DFT results

| Formula | Symmetry | System | Functional | Remark | Result |
|---|---|---|---|---|---|
| TaNb7AlGaGe2 | P1 | - | PET-MAD-S 1.6 (machine-learned potential) | - | bulk modulus 163 GPa |
| InGaSe2 | Pm | - | HSE06 | - | calculated least direct gap 1.36 eV; calculated band gap with spin-orbit coupling 1.33 eV |
| Hf2Pd2GaSb | I-42d | - | r²SCAN | - | gap slope with pressure 7.2 meV/GPa; calculated gap slope with log volume -0.99 eV; calculated least direct gap slope with log volume -0.99 eV; hydrostatic bulk modulus 137 GPa |
| Mg2LuAg | F-43m | - | r²SCAN | - | resistivity at 300 K 17.7 μΩ cm |
| NpO2Cl2 | Pnma | Np-237 Mossbauer data | r²SCAN | - | isomer shift against NpAl2 (Np) -40 mm/s |
| NiRhF6 | R-3 | - | r²SCAN | - | volume 11.8 Å³ per atom |
| black P | Cmce | holes | r²SCAN with spin–orbit coupling | The undoped crystal's own electrons and holes change the coefficient by 10 μV/K or more up to 10¹⁹ per cm³ at 300 K, up to 10¹⁹ at 600 K and up to 10²⁰ at 900 K, and the second set's often at heavier doping and lower temperature too. Those values, of which some even have their sign reversed, hang on the gap, and on giving electrons and holes the same relaxation time. r2SCAN can close a real gap. HSE06 gives these bands a gap of 0.41 eV | highest power factor over relaxation time (300 K) 2.1 ×10¹⁰ W/(m K² s); highest power factor over relaxation time (600 K) 5.9 ×10¹⁰ W/(m K² s); highest power factor over relaxation time (900 K) 12 ×10¹⁰ W/(m K² s) |
| Sr2Th3Si3C | P63/mcm | - | r²SCAN | - | shear modulus 37 GPa; Young's modulus 95 GPa |